Computed values

SrFeNiAs2 (I-4m2) by r²SCAN (remark: metallic, and in good metals electrons carry most of the heat) => electronic thermal conductivity by Wiedemann Franz at 300 K (PBEsol) 9.5 W/(m K), bulk over shear modulus 2.10, longitudinal sound speed 4.26 km/s, transverse sound speed 2.30 km/s, mean sound speed 2.57 km/s, Debye temperature 287 K, minimum lattice thermal conductivity 0.69 W/(m K)
stannite Cu2CoSnS4 by r2SCAN+rVV10 (remark: not the ground state) => largest spin moment on one atom 2.302 μB
BaCu2As2 (P4/nmm) by r²SCAN => states at the Fermi level per eV per atom of its element (Ba 5d) 0.16, states at the Fermi level per eV per atom of its element (Cu 3d) 0.21, states at the Fermi level per eV per atom of its element (As 4s) 0.025, states at the Fermi level per eV per atom of its element (As 4p) 0.51
La2In2Si (Cmcm) by r²SCAN => magnetisation 0.037 T, spin polarisation at Fermi level 8 %
YNiCu2Ga (Imm2) by r²SCAN => plasma frequency 5.49 eV, rms Fermi velocity 5.74 ×10⁵ m/s, resistivity times mean free path 10.0 ×10⁻¹⁶ Ω m², lowest plasma frequency 3.83 eV, highest plasma frequency 6.23 eV, resistivity times mean free path along best axis 7.69 ×10⁻¹⁶ Ω m²
MgFeRh2 (P4/mmm) by r²SCAN => mean interband ε2 from 800 to 2500 nm 18
La2Pt2O5 (P42/m) by r²SCAN => mean longitudinal polar phonon 39 meV
Sr2Rh3Ga5 (Ibam) by r²SCAN => reflectance (450 nm) 49 %, reflectance (550 nm) 55 %, reflectance (633 nm) 60 %, reflectance (650 nm) 61 %
Cs2NiFeO4 (R-3) by r2SCAN+U => bulk modulus 65 GPa
Y3TaO7 (Cmcm) by r²SCAN => computed least direct gap with spin-orbit coupling 4.09 eV
Ba4La3F17 (P1), Mg_La center, Wyckoff position 1a (0.34, 0.21, 0.91) by r2SCAN with HSE06 band edges => emission width at 300 K (electron capture at charge 0) 1.03 eV
K2Li2SeS (P4mm) by r²SCAN => electron density of states mass 0.34 m_e, effective density of conduction states at 300 K 5e+18 per cm³, distance to the next conduction band 0.89 eV, hole mass 1.5 m_e, hole density of states mass 4.4 m_e, effective density of valence states at 300 K 2.3e+20 per cm³
ordered W0.875Mo0.125(100) surface (Im-3m), outermost layer half a layer of W, subsurface W3Mo by r²SCAN => surface energy 4.18 J/m²
1T-SnSe2, free carriers (electrons) by HSE06 + spin-orbit coupling => Seebeck coefficient at 900 K (doping 1e+18 per cm³) -644 μV/K, Seebeck coefficient at 900 K (doping 1e+19 per cm³) -465 μV/K, Seebeck coefficient at 900 K (doping 1e+20 per cm³) -270 μV/K, Seebeck coefficient at 900 K (doping 1e+21 per cm³) -98 μV/K
monoclinic Rb2KYF6, hole-type charge carriers by HSE06 + spin-orbit coupling (remark: The holes are so heavy that they may hop rather than move in bands, which the calculation assumes) => Seebeck coefficient at 600 K (doping 1e+18 per cm³) 912 μV/K, Seebeck coefficient at 600 K (doping 1e+19 per cm³) 714 μV/K, Seebeck coefficient at 600 K (doping 1e+20 per cm³) 516 μV/K, Seebeck coefficient at 600 K (doping 1e+21 per cm³) 319 μV/K
Hf2CoAs2 (P63/mmc) by r²SCAN => absorption of a small sphere in water (400 to 700 nm) 13 μm²/μm³, absorption of a small sphere in water (700 to 1350 nm) 3.6 μm²/μm³
Sr2Zr7O16 (R-3), F_O center, 18f position, fractional coordinates 0.01, 0.28, 0.96, synthesis conditions most favouring the defect by r2SCAN with HSE06 band edges (remark: further charges may be stable) => formation energy with Fermi level at valence band top (charge +1) -3.88 eV
HgAu2Te2 (C2/m) by r2SCAN+rVV10 shifted to the HSE06 gap => computed onset above band gap 0.56 eV, direct absorption at 589 nm 26 per μm, efficiency of an ideal solar cell 0.5 μm thick by direct absorption 8.1 %
β-InSe by r²SCAN => Frohlich binding (hole) 15 meV, Frohlich binding (electron) 7 meV
BaCuO2 (Cmcm) by r2SCAN+U => largest atomic moment 0.55 μB, magnetisation 0.00 T, lead of parallel spins over the best other order -164 meV per magnetic atom
Li2AgNbSi4O12 (P21) by r²SCAN => magnetic moment 0.00 μB per atom
Ni3AuS (Pm-3m) by PBEsol+DMFT => largest lasting moment of a d shell in the paramagnet 0.243 μB, largest instantaneous moment of a d shell 0.971 μB, mass enhancement of the quasiparticles 1.783
Y4In3 (R-3) by r²SCAN => volume 27.5 Å³ per atom
Mg2RhAg (P4/mmm) by r²SCAN => states at the Fermi level per eV per atom of its element (Rh 4d) 0.46, states at the Fermi level per eV per atom of its element (Ag 4d) 0.045